Calculated properties

[PBEsol] SbSc3Se2 in C2/c: bulk modulus K = 82 GPa
[Stillinger-Weber (force field)] Cd3Hg2S4Te in R3m: bulk modulus K = 59 GPa
[r²SCAN] Cr2CoGe in F-43m: bulk modulus K = 131 GPa
[r²SCAN] C2CdTi3 in R-3m: bulk modulus K = 140 GPa
[PET-MAD-S 1.6 (machine-learned potential)] K2O6PoZr in Fm-3m: bulk modulus K = 151 GPa
[HSE06] SrPb4S5 in Immm: bulk modulus K = 56 GPa
[r²SCAN] Ca2Zn6Ge3 in P-62m: bulk modulus K = 68 GPa
[r2SCAN+U] ZnFeO(BO3) in Pmc21: bulk modulus K = 171 GPa
[r²SCAN] Al4Au3La2Ru in P-4m2: bulk modulus K = 109 GPa
[MACE-MPA-0 (machine-learned potential)] Na2TlNbO4 in I-42m (remark: doubtful: it relaxed to a cell whose proportions differ from the given one's by over 8%): bulk modulus K = 27 GPa
[r²SCAN] Mn3Nb2Si in P63/mmc: bulk modulus K = 180 GPa
[PBEsol] Au3MnTi4 in P4/mmm: bulk modulus K = 161 GPa